Computed values

* Ta4Os4Rh (No. 139): PBE magnetic moment 0.00 μB per formula unit
* RhCo7 (No. 225): WC net moment 12.44 μB/formula unit
* Ba4Zn4Sn19 (No. 217): r2SCAN+rVV10 magnetic moment per formula unit 0.00 μB
* Co12P7 (No. 174): r2SCAN net magnetic moment 0.00 μB/formula unit
* SrNi2Cd (No. 51): PBEsol total magnetic moment 0.00 μB/formula unit
* Mg2PI (No. 164): HSE06 total spin moment per formula unit 0.00 μB
* Nb2RuH2 (No. 139): r2SCAN magnetic moment 0.00 μB per formula unit
* NiNa2CuO4 (P2/m): vdW-DF magnetic moment 2.50 μB per formula unit
* Mo8Si15P (P4mm): r2SCAN magnetic moment per formula unit 0.00 μB
* Rb3AgCd2F9 (No. 164): r2SCAN total spin moment 1.00 μB/formula unit
* Ba3P (No. 162): r2SCAN+rVV10 total magnetic moment 0.00 μB per formula unit
* Hf3AsN3 (P42/mnm): r2SCAN total magnetic moment 0.00 μB per formula unit
* Ag3Ge2 (Imma): r2SCAN magnetic moment 0.00 μB/formula unit
* LuTeCl (No. 12): vdW-DF-cx magnetic moment per formula unit 0.00 μB
* MnTiO2(OH)2 (No. 43): r2SCAN+U net moment 0.00 μB/formula unit
* Cd(SeCN)2 (No. 12): r2SCAN net magnetic moment 0.00 μB per formula unit
* Mg2Mn2S3Se (No. 12): HLE17 total spin moment 0.00 μB per formula unit
* NaAgGeS3 (Cc): HSEsol magnetic moment 0.00 μB/formula unit
* MnAuNbS4 (No. 23): HSE06+D3 total magnetic moment 0.00 μB per formula unit
* K3Cu3Nb2O2Te6 (No. 199): r2SCAN net moment per formula unit 0.00 μB
* Fe3NiN (No. 221): revTPSS net magnetisation per formula unit 8.06 μ_B
* Hf2SnVSe8 (No. 156): r2SCAN+rVV10 (remark: another spin order may be lower) magnetic moment 1.02 μB per formula unit
* 1T-VSe2 (No. 164): LDA magnetic moment 0.41 μB/formula unit
* Zn15Sn16BSb32 (P-4): HSEsol total spin moment 0.00 μB/formula unit